Task: estimate the PBE result for ordered W0.25Mo0.75N (space group #10) (remark: doubtful: the cells may differ in a second way, such as a distortion that only some of them made, so their differences needn't come from the stated change).
Answer: cell volume V 80.98 Å³ and number of atoms in the cell 8